Simulation summary

[DFT (r2SCAN)] CsF6K2Pu (R3): DOS effective mass md* of the conduction band = 14 m0, effective density of states for electrons at T = 300 K = 1.3e+21 per cm³, separation between the lowest conduction band and the next one of the same spin = 0.02 eV, E_CBM(opposite spin) − E_CBM = 0.56 eV, density of states effective mass of holes = 30 m0, valence band effective density of states Nv at 300 K = 4.2e+21 per cm³
[DFT (r2SCAN)] BaBe2Ge2O7 (Pmn21): DOS effective mass md* of the conduction band = 0.45 m0, effective density of states for electrons at T = 300 K = 7.6e+18 per cm³, gap to the next-higher conduction band = 0.94 eV, effective hole mass = 6.3 m0, density of states effective mass of holes = 15 m0, valence band effective density of states Nv at 300 K = 1.5e+21 per cm³
[r2SCAN+U] Fe2Na8O7 (P21/c): DOS effective mass md* of the conduction band = 0.54 m0, effective density of states for electrons at T = 300 K = 1e+19 per cm³, separation between the lowest conduction band and the next one of the same spin = 0.36 eV, effective hole mass = 20 m0, density of states effective mass of holes = 9.9 m0, valence band effective density of states Nv at 300 K = 7.8e+20 per cm³
[DFT (r2SCAN)] monobasic potassium phosphate (Cc): DOS effective mass md* of the conduction band = 0.53 m0, effective density of states for electrons at T = 300 K = 9.7e+18 per cm³, gap to the next-higher conduction band = 0.60 eV, effective hole mass = 40 m0, density of states effective mass of holes = 18 m0, valence band effective density of states Nv at 300 K = 1.9e+21 per cm³
[r2SCAN+rVV10] tricalcium diphosphide (P-3m1): DOS effective mass md* of the conduction band = 1.3 m0, effective density of states for electrons at T = 300 K = 3.5e+19 per cm³, gap to the next-higher conduction band = 1.20 eV, effective hole mass = 0.71 m0, density of states effective mass of holes = 1.0 m0, valence band effective density of states Nv at 300 K = 2.7e+19 per cm³
[DFT (r2SCAN)] CaCd5O6 (C2/m): DOS effective mass md* of the conduction band = 0.21 m0, effective density of states for electrons at T = 300 K = 2.4e+18 per cm³, gap to the next-higher conduction band = 4.64 eV, effective hole mass = 1.4 m0, density of states effective mass of holes = 3.5 m0, valence band effective density of states Nv at 300 K = 1.6e+20 per cm³
[r2SCAN+rVV10] Cl6GaK2Np (R3): DOS effective mass md* of the conduction band = 21 m0, effective density of states for electrons at T = 300 K = 2.5e+21 per cm³, separation between the lowest conduction band and the next one of the same spin = 0.09 eV, E_CBM(opposite spin) − E_CBM = 0.77 eV, effective hole mass = 21 m0, density of states effective mass of holes = 5.8 m0
[r2SCAN+rVV10] Cs2CuNbS4 (Fddd): DOS effective mass md* of the conduction band = 1.7 m0, effective density of states for electrons at T = 300 K = 5.7e+19 per cm³, gap to the next-higher conduction band = 0.07 eV, effective hole mass = 2.0 m0, density of states effective mass of holes = 3.0 m0, valence band effective density of states Nv at 300 K = 1.3e+20 per cm³
[r2SCAN+U] Ti3O5 (P2/c): DOS effective mass md* of the conduction band = 6.2 m0, effective density of states for electrons at T = 300 K = 3.9e+20 per cm³, separation between the lowest conduction band and the next one of the same spin = 0.06 eV, effective hole mass = 8.1 m0, density of states effective mass of holes = 9.4 m0, valence band effective density of states Nv at 300 K = 7.2e+20 per cm³
[DFT (r2SCAN)] IrPS (Pca21): DOS effective mass md* of the conduction band = 0.61 m0, effective density of states for electrons at T = 300 K = 1.2e+19 per cm³, gap to the next-higher conduction band = 0.90 eV, effective hole mass = 0.79 m0, density of states effective mass of holes = 1.8 m0, valence band effective density of states Nv at 300 K = 5.9e+19 per cm³
[DFT (r2SCAN)] Ac3ScP2N6 (P-3m1): DOS effective mass md* of the conduction band = 1.0 m0, effective density of states for electrons at T = 300 K = 2.6e+19 per cm³, gap to the next-higher conduction band = 1.06 eV, effective hole mass = 1.7 m0, density of states effective mass of holes = 2.2 m0, valence band effective density of states Nv at 300 K = 8.3e+19 per cm³
[DFT (r2SCAN)] Ag2Nb2O21P6 (P63/m): DOS effective mass md* of the conduction band = 2.1 m0, effective density of states for electrons at T = 300 K = 7.5e+19 per cm³, gap to the next-higher conduction band = 0.00 eV, density of states effective mass of holes = 33 m0, valence band effective density of states Nv at 300 K = 4.8e+21 per cm³, ΔE(VB1–VB2) = 0.00 eV
[r2SCAN+rVV10] C26H28N4O10 (P-1): DOS effective mass md* of the conduction band = 5.8 m0, effective density of states for electrons at T = 300 K = 3.5e+20 per cm³, gap to the next-higher conduction band = 1.63 eV, effective hole mass = 9.6 m0, density of states effective mass of holes = 8.0 m0, valence band effective density of states Nv at 300 K = 5.6e+20 per cm³
[r2SCAN+U] Br6RbSrU (P-31c): DOS effective mass md* of the conduction band = 10 m0, effective density of states for electrons at T = 300 K = 8.2e+20 per cm³, separation between the lowest conduction band and the next one of the same spin = 0.00 eV, E_CBM(opposite spin) − E_CBM = 0.36 eV, density of states effective mass of holes = 30 m0, valence band effective density of states Nv at 300 K = 4.2e+21 per cm³
[r2SCAN+rVV10] AuBaLiS2 (P2/c): DOS effective mass md* of the conduction band = 0.55 m0, effective density of states for electrons at T = 300 K = 1e+19 per cm³, gap to the next-higher conduction band = 0.96 eV, effective hole mass = 0.86 m0, density of states effective mass of holes = 0.91 m0, valence band effective density of states Nv at 300 K = 2.2e+19 per cm³
[r2SCAN+rVV10] K-form Cl8N4P4: DOS effective mass md* of the conduction band = 2.3 m0, effective density of states for electrons at T = 300 K = 8.7e+19 per cm³, gap to the next-higher conduction band = 0.00 eV, effective hole mass = 24 m0, density of states effective mass of holes = 15 m0, valence band effective density of states Nv at 300 K = 1.4e+21 per cm³